Computed values

formula & symmetry & system & method & remark & result \\
\hline
defect pyrochlore AgSbO$_3$ & - & - & r²SCANh & - & formation energy -1.2 eV per atom \\
YTa2O5N & Pc & (11-1) surface & DFT-r2SCAN & - & surface energy σ 1.6 J m⁻² \\
Co2Sn3Se3 & R-3 & temperature: 300 & Boltzmann equation in PET-MAD, on a structure that the potential relaxed and DFT didn't & - & direction-averaged lattice thermal conductivity at 300 K from the phonon BTE with a machine-learning interatomic potential 6.66 W/mK; largest principal value of the lattice thermal conductivity tensor at 300 K (machine learning interatomic potential, phonon BTE) 7.20 W/mK; κ$_L$ along the lowest-κ direction at 300 K (MLIP, BTE) 6.40 W/mK; κ$_{ph}$ anisotropy ratio (max/min, 300 K, MLFF + BTE) 1.13; isotopically pure mean κ$_L$ at 300 K (MLIP, BTE) 6.81 W/mK; average phonon broadening relative to mode frequency at 300 K from the BTE with a machine-learning force field 0.58 % \\
Ba3 Sb4 Sn2 & C2/c & 121Sb Mössbauer spectroscopy & r²SCAN+rVV10 & - & mean isomer shift δ with respect to InSb 0.26 mm/s \\
2H-CuInO2 & P63/mmc & - & r²SCAN+U & - & net magnetic moment μ 0.0 μB/atom \\
Ag2 Al1 Mg3 & P4/mmm & - & DFT-r2SCAN & - & cell volume per atom 18 Å³/atom \\
Na2GeCl4 & Cmmm & - & DFT (LDA) & - & v$_t$ (polycrystal) 2.121 km/s; θ$_D$^el 246.7 K \\
Bi2 Ru1 Y3 Zr3 & P-62m & - & r²SCAN+rVV10 & - & total DOS at the Fermi energy calculated with SOC 0.82 per eV per atom \\
Al2 Ca1 Ga1 Zn1 & I4mm & - & DFT-r2SCAN & - & plasma energy ħω_p 4.94 eV; Fermi-surface rms average of v$_F$ 9.90 ×10⁵ m/s; ρλ 20.6 ×10⁻¹⁶ Ω m²; minimum unscreened plasma frequency 2.68 eV; highest plasma frequency ω$_p$ in any direction 5.75 eV; ρλ along the most favorable axis 15.4 ×10⁻¹⁶ Ω m² \\
RaYCuFeO5 & P4mm & - & r²SCAN+U & - & Cu spin moment magnitude (with SOC) 0.49 Bohr magnetons; Fe spin moment magnitude (with SOC) 3.71 Bohr magnetons \\
C$_2$H$_7$N$_3$S & P2$_1$/c & - & r²SCAN+rVV10 & - & hole effective mass along the b axis 4.2 m₀; effective mass of holes at 12° to the c-axis 4.6 m₀; m* of holes at 12° from the normal to (100) 9.4 m₀ \\
Ba2 O6 Pu1 U1 & I4/m & - & r²SCAN+U & - & shortest U–O distance 2.16 angstrom; shortest Pu–O distance 2.30 angstrom; shortest Ba–O distance 2.79 angstrom \\
Am1 Mo1 O6 & P2$_1$/c & - & DFT-r2SCAN & - & convex hull distance ΔE$_{hull}$ 65 meV atom⁻¹; energy of cohesion 5.25 eV per atom; ρ$_{calc}$ 5.20 g/cc; ΔE$_f$ with SOC -2.209 eV per atom \\
Cl1 Cs3 O14 Te2 V4 & Pnnm & - & r²SCAN+U & - & V$_{zz}$ at the Te nucleus -47.4 ×10²¹ V/m²; EFG asymmetry parameter η at the Te site 0.46; V$_{zz}$ at the Cl nucleus -2.92 ×10²¹ V/m²; EFG asymmetry parameter η at the Cl site 0.34; size of the Cl NMR quadrupolar coupling C$_Q$ 5.76 MHz; highest nuclear quadrupole resonance frequency of chlorine 2.94 MHz \\
As1 Cu1 Ga2 S2 & I-4m2 & -1% uniaxial strain along [100] & PBEsol+D3(BJ) & - & strain energy 0.694 meV atom⁻¹; uniaxial normal stress (compression negative) -1.095 GPa \\
C8H12Cl4N4S2Zn & P-1 & - & r²SCAN+rVV10 & - & convex hull distance ΔE$_{hull}$ 169 meV atom⁻¹; energy of cohesion 4.28 eV per atom; ρ$_{calc}$ 1.88 g/cc \\
F6 Pt1 Zn1 & R-3 & substitutional cobalt on the zinc site (Co$_{Zn}$), in the growth that favours it most & r²SCAN with HSE06 band edges & further charges may be stable & defect formation energy with E$_F$ halfway between the VBM and CBM -0.10 eV \\
Ag2SnSe2S & Cmc21 & - & strained cells' levels (r²SCAN, without spin-orbit coupling) & - & deformation potential constant for holes 3.0 eV \\
Al1 Cu5 Si2 & Pbam & - & DFT-r2SCAN & - & cell volume per atom 12 Å³/atom \\
Ba1 Ca1 Mo2 O8 & I-4m2 & - & r²SCAN shifted to the HSE06 gap & - & n(0) 1.88; optical permittivity ε$_{opt}$ 3.54; n(589 nm) 1.92; long-wavelength Δn 0.103; birefringence Δn at 589 nm 0.110; reciprocal dispersive power 32 \\
Co1 H6 K2 O6 & R-3 & - & r²SCAN+U & - & convex hull distance ΔE$_{hull}$ 21 meV atom⁻¹; ρ$_{calc}$ 2.79 g/cc \\
Th8Co3IrSe4 & R-3m & - & r²SCAN+rVV10 & - & formation energy -1.1 eV per atom \\
C9H11FN2O5 & P21 & - & r²SCAN+rVV10 & - & energy separation ΔE to the next valence band 0.00 eV \\
Tl3Ce2BiSe6 & C2/m & - & r²SCAN+rVV10 & - & maximum integrated spin magnetization within an atomic sphere 1.02 Bohr magnetons \\